Computed values

Compound & Symmetry & Functional & Result \\
\hline
triclinic C$_{7}$H$_{5}$Br$_{2}$NO$_{2}$ & #2 & rVV10 & volume of the unit cell (34 atoms) 406.9 Å³ \\
Li2La8Si6O24(O2) & P3 & r2SCAN meta-GGA & cell volume 573.3 Å³; number of atoms in the cell 42 \\
MgZnO2 & R-3m & RPBE & cell volume V (hexagonal axes) 246.0 Å³; number of formula units Z 6 \\
hexagonal Zr$_{3}$Cu$_{4}$Si$_{2}$ & #189 & r2SCAN meta-GGA & unit cell volume (Z = 1) 138.4 Å³ \\
tetragonal Ba$_{2}$SeH$_{2}$ & #139 & r2SCAN meta-GGA & unit cell volume (Z = 2) 243.4 Å³ \\
CsSc(SeO3)2 & Pnma & BEEF-vdW & volume of the conventional unit cell 744.0 Å³; number of formula units Z 4 \\
Al3PAs2 & P3m1 & PBE+D3 & volume of the unit cell (Z = 1) 133.7 Å³; volume per atom 22.29 Å³ \\
tetragonal Cu$_{2}$AlN$_{2}$I & #119 & DFT (PBE) & unit cell volume (Z = 2) 166.3 Å³; volume per atom 13.86 Å³ \\